Simulation summary

r2SCAN+rVV10 gives the (100) surface of cubic SrAuGa intermetallic (No. 198) a surface energy σ of 1.0 J m-2.